Calculated properties

Tl2InUS4 in P2/m by r2SCAN+rVV10 -> first-neighbor distance r(In–S) 2.68 Å, first-neighbor distance r(U–S) 2.75 Å, first-neighbor distance r(Tl–S) 3.19 Å
KAsS3 in P21 by r2SCAN+rVV10 -> first-neighbor distance r(S–S) 2.04 Å, first-neighbor distance r(As–S) 2.14 Å, first-neighbor distance r(K–S) 3.27 Å
La2O2(SeO3) in Pc by r2SCAN meta-GGA -> first-neighbor distance r(Se–O) 1.69 Å, first-neighbor distance r(La–O) 2.08 Å
Mn4Co8GaSi3 in R-3m by r2SCAN meta-GGA -> first-neighbor distance r(Co–Si) 2.38 Å, first-neighbor distance r(Mn–Co) 2.38 Å, first-neighbor distance r(Co–Ga) 2.45 Å
Zr5AlPb3 in P63/mcm by r2SCAN meta-GGA -> first-neighbor distance r(Zr–Al) 2.78 Å, first-neighbor distance r(Zr–Zr) 2.97 Å, first-neighbor distance r(Zr–Pb) 3.02 Å
HoBi2O4Br in P4/mmm by r2SCAN meta-GGA -> first-neighbor distance r(Bi–O) 2.23 Å, first-neighbor distance r(Ho–O) 2.37 Å, first-neighbor distance r(Bi–Br) 3.48 Å
La6RuZn2 in Amm2 by r2SCAN meta-GGA -> first-neighbor distance r(La–Ru) 2.78 Å, first-neighbor distance r(La–Zn) 3.27 Å
Li2BaHfCl8 in C2/m by r2SCAN+rVV10 -> first-neighbor distance r(Li–Cl) 2.34 Å, first-neighbor distance r(Hf–Cl) 2.41 Å, first-neighbor distance r(Ba–Cl) 2.99 Å
KErSnBr6 in P312 by r2SCAN+rVV10 -> first-neighbor distance r(Er–Br) 2.77 Å, first-neighbor distance r(Sn–Br) 2.96 Å, first-neighbor distance r(K–Br) 3.23 Å
Ca2AuP in R3m by r2SCAN+rVV10 -> first-neighbor distance r(Ca–P) 2.81 Å, first-neighbor distance r(Ca–Au) 3.15 Å
Y2Mn2B2C in C2/m by r2SCAN meta-GGA -> first-neighbor distance r(Mn–C) 1.85 Å, first-neighbor distance r(Mn–B) 2.05 Å, first-neighbor distance r(Y–C) 2.49 Å
Ca2La4Sb3O2 in I4/mmm by r2SCAN+rVV10 -> first-neighbor distance r(Ca–O) 2.34 Å, first-neighbor distance r(La–O) 2.49 Å, first-neighbor distance r(Ca–Sb) 3.17 Å, first-neighbor distance r(La–Sb) 3.26 Å
TaRhIr in P63/mmc by r2SCAN meta-GGA -> first-neighbor distance r(Ta–Rh) 2.54 Å, first-neighbor distance r(Ir–Ir) 2.73 Å
Rb2UCl6 in C2/m by r2SCAN+U -> first-neighbor distance r(U–Cl) 2.63 Å, first-neighbor distance r(Rb–Cl) 3.35 Å
FrGdHgSe3 in Cmcm by r2SCAN+rVV10 -> first-neighbor distance r(Hg–Se) 2.60 Å, first-neighbor distance r(Gd–Se) 2.93 Å, first-neighbor distance r(Fr–Se) 3.67 Å
Ba6IrPd2Au in R3 by r2SCAN meta-GGA -> first-neighbor distance r(Ba–Ir) 3.06 Å, first-neighbor distance r(Ba–Pd) 3.19 Å, first-neighbor distance r(Ba–Au) 3.33 Å